Crystal, Space group, Theory, Remark, ΔH_f [eV per atom]
W2RuNi, I4/mmm, SevenNet-l3i5 (machine-learned potential), -, 0.1
AgCuGa2, Pmm2, DFT-HSE06, doubtful: it includes the strain energy of another functional's geometry, 0.0
HfZr4Al, Amm2, LAK, doubtful: it includes the strain energy of another functional's geometry, -0.1
CaMg2Pd9, R-3, DFT-r2SCAN, -, -0.4
ordered Ca2PCl0.5I0.5, R-3m, BLYP, -, -1.8
Sr8V8O23, I4/mmm, DFT-r2SCAN, -, -3.0
CdPo, F-43m, HSE06+D3, -, -0.3
Y7Au3, P63mc, DFT-r2SCAN, -, -0.6